formula & space group & functional & remark & net moment [μB/formula unit] \\
\hline
Cr$_{5}$Te$_{2}$Se$_{6}$ & #12 & DFT (r2SCAN) & - & 14.09 \\
HgPd$_{2}$Hf & #129 & r2SCAN+rVV10 & - & 0.00 \\
EuTlCl$_{3}$ & #167 & r2SCAN+rVV10 & - & 7.0 \\
CrAlCa$_{2}$F$_{10}$ & #2 & DFT (r2SCAN) & another spin order may be lower & 3.00 \\